When ScTaSn2 [Pmn21] is calculated with PET-OMat-S (machine-learned potential), the unit cell volume (8 atoms) is 176.5 Å³.
We ran PBEsol on KO (potassium peroxide) [Cmce, orthorhombic] and found that its unit cell volume (16 atoms) is 297.6 Å³.